First-principles data

Crystal  Symmetry  measured  Method  Result
monoclinic Tl8Sb3S9  Cm, #8  -  r2SCAN+rVV10  calculated density 6.74 g/cc; energy above the convex hull of competing phases 60 meV/atom; cohesion energy 3.10 eV/atom; DOS at EF 0.57 per eV per atom
orthorhombic NaOsO3  Pnma, #62  -  r2SCAN  calculated density 8.03 g/cc; cohesion energy 4.98 eV/atom
Cs2BaXeO6  Fm-3m  -  r2SCAN  calculated density 5.72 g/cc; cohesion energy 3.01 eV/atom
CuSCN  P63mc  CuSCN (phase not stated): density = 2843 kg/m³ (298 K)  r2SCAN+D4  calculated density 3.03 g/cc; energy above the convex hull of competing phases 293 meV/atom
trigonal Zr2BSe2  P-3m1, #164  -  r2SCAN+rVV10  calculated density 5.65 g/cc; energy above the convex hull of competing phases 377 meV/atom; cohesion energy 5.80 eV/atom; DOS at EF 0.38 per eV per atom
hexagonal Lu2Os2I  P-6m2, #187  -  r2SCAN  calculated density 10.97 g/cc; cohesion energy 5.78 eV/atom; DOS at EF 0.75 per eV per atom
trigonal Bi2Se3  P-3m1, #164  Bi2Se3 (R-3m): density = 7.7 g/cm³ (293 K), cohesive energy = 2.62 eV per atom (heats of formation)  r2SCAN+rVV10  calculated density 7.36 g/cc; cohesion energy 3.07 eV/atom
orthorhombic ZrS2  Pnnm, #58  ZrS2 (P-3m1): cohesive energy = 5.98 eV per atom (heats of formation); ZrS2 (phase not stated): density = 3.87 g/cm³ (hexagonal)  PBE  calculated density 3.75 g/cc; energy above the convex hull of competing phases 112 meV/atom; cohesion energy 5.56 eV/atom
P4O6  P21/m  density = 2.136 g/cm³ (monoclinic, 293 K)  r2SCAN+D4  calculated density 2.42 g/cc; energy above the convex hull of competing phases 193 meV/atom
smithsonite (ZnCO3)  -  density = 4.42 g/cm³  PBE  calculated density 4.26 g/cc; energy above the convex hull of competing phases -24 meV/atom; cohesion energy 5.07 eV/atom
Mn2PtGe  P4/mmm  -  r2SCAN  calculated density 10.61 g/cc; cohesion energy 4.43 eV/atom; DOS at EF 0.439 per eV per atom
monoclinic Ca(OH)2  C2/c, #15  Ca(OH)2 (P-3m1): cohesive energy = 2097.9 kJ/mol (298.15 K, enthalpy of atomisation at 298 K); Ca(OH)2 (portlandite, P-3m1): density = 2.23 g/cm³  r2SCAN+rVV10  calculated density 2.59 g/cc; energy above the convex hull of competing phases 13 meV/atom; cohesion energy 4.56 eV/atom